Task: estimate the DFT (r2SCAN) result for Ag₂Au₇Ge₂ [Immm].
Answer: ε2^inter(3 eV) 7.3 and ε2^inter(5 eV) 5.5